DFT results

Ga2RbCsS4 [C2] / PBEsol / unit cell volume (16 atoms): 467.8 Å³
bertrandite Be4Si2O9H2 / PBE0 / unit cell volume: 610.0 Å³ / number of atoms in the cell: 68
In3As2Sb [Cmc2_1] / PET-OMAD-S (machine-learned potential) / unit cell volume: 726.7 Å³ / number of atoms in the cell: 24 / volume per atom: 30.28 Å³
Ti3Mo2N5 [Immm] / PBE / unit cell volume (Z = 2): 196.7 Å³
ethylene glycol (C2H6O2) / MACE-MPA-0+D3(BJ) (machine-learned potential) / unit cell volume (Z = 4): 345.6 Å³ / volume per atom: 8.640 Å³
AgCuLa4Mg6 [Fmm2] / PBEsol / unit cell volume (48 atoms): 1220 Å³ / volume per atom: 25.41 Å³
Hg3Mg5S8 [P3m1] / r2SCAN / unit cell volume: 382.9 Å³ / number of formula units Z: 1 / volume per atom: 23.93 Å³
LiTlZn2O4 [I-42m] / r2SCAN / unit cell volume (16 atoms): 202.4 Å³
lithium holmium fluoride (LiHoF4) [I4_1/a] / r2SCAN / unit cell volume (Z = 4): 280.1 Å³
cubic scandium nitride / r2SCAN / unit cell volume (8 atoms): 91.09 Å³
BiSnCoSb [Pm] / PBEsol / unit cell volume: 231.9 Å³ / number of atoms in the cell: 8
C14 Laves phase Cr2Ti / r²SCAN+D4 / unit cell volume (Z = 4): 158.0 Å³